crystal; symmetry; functional; remark; result
trigonal Se; P3_121; vdW-DF2; doubtful: it relaxed to a cell whose proportions differ from the given one's by over 8%; "unit-cell volume 92.22 Å³; number of atoms in the cell 3"
Nb3Au; Fm-3m; DFT-PBE; -; unit-cell volume (16 atoms) 287.2 Å³
SrAgLiSi2; I-4m2; DFT (LDA); -; unit-cell volume (Z = 2) 188.4 Å³
antiperovskite ZnCNi3; -; DFT (r2SCAN); -; "unit-cell volume 52.21 Å³; number of formula units Z 1"